Computed values

Within r²SCAN, Hf₃Cu₂Ge₃ (Cmcm) is found to have a mean net atomic charge of Hf from Bader analysis of 1.41 e, a mean net atomic charge of Cu from Bader analysis of -0.51 e and a mean net atomic charge of Ge from Bader analysis of -1.07 e.